Q: What does r2SCAN meta-GGA give for In2Rh4MgSc in #123?
A: The field gradient's asymmetry (Rh) is 0.43.

Task: estimate the r2SCAN meta-GGA result for Heusler SnRh2Zr.
Answer: density of states within about 0.2 eV of the Fermi level 0.881 states/eV per atom and mean Fermi velocity 3.109 10⁵ m/s

Q: What does revPBE0 give for In7P4As3 in #160 (R3m site ordering, fraction of unlike pairs = 43%)?
A: The computed smallest direct gap is 1.534 eV.

Task: estimate the r²SCAN+rVV10 with HSE06 band edges result for the Rb2PtS2(001)/Ca2Ge(001) heterojunction.
Answer: valence offset (film less substrate) -1.86 eV and conduction offset (film less substrate) -0.15 eV

Q: What does HSE06 hybrid DFT give for VKOF3 in #12?
A: The computed least direct gap is 4.37 eV.

Task: estimate the HSE06 hybrid DFT result for Ni2CrTaO6 in R3.
Answer: computed band gap 3.96 eV

Task: estimate the r²SCAN+rVV10 result for LiSb4Te7 in P-3m1.
Answer: density 6.18 g/cm³, energy above competing phases 14 meV/atom, cohesive energy 2.77 eV/atom and states at Fermi level 0.27 per eV per atom

Q: What does rev-vdW-DF2 give for Zr3S2Te2Se2 in #1 (P1 site ordering, fraction of unlike pairs = 40%)?
A: The energy of formation is -1.31 eV per atom.